r2SCAN gives trigonal Al3InAsSb3 (#156) a cell volume of 233.9 Å³, a number of formula units Z of 1 and a volume per atom of 29.24 Å³. PET-OMat-S (machine-learned potential) predicts that monoclinic NiPd3Mn2 (#12) has a volume of the unit cell (Z = 2) of 171.8 Å³ and a volume per atom of 14.32 Å³. r2SCAN predicts that tetragonal AlCo2Ti (#123) has a volume of the conventional unit cell (4 atoms) of 48.46 Å³ and a volume per atom of 12.12 Å³. SevenNet-l3i5 (machine-learned potential) predicts that tetragonal TiHfPb2O6 (#99) has a volume of the unit cell of 138.7 Å³ and a number of formula units Z of 1.